First-principles data

r2SCAN meta-GGA predicts that Mg<sub>5</sub>O<sub>6</sub>V in R-3m, No. 166 has a unit-cell volume (hexagonal axes) of 338.4 Å³ and a number of formula units Z of 3.